Formula & Space group & Case & Theory & Mean lattice thermal conductivity in grains of 20 nm at 300 K by the Boltzmann equation in a learned potential [W/(m K)] \\
\hline
AuScS2 & R-3m & temperature: 300, grain: 20 & Boltzmann equation in PET-MAD, on a structure that the potential relaxed and DFT didn't & 3.35 \\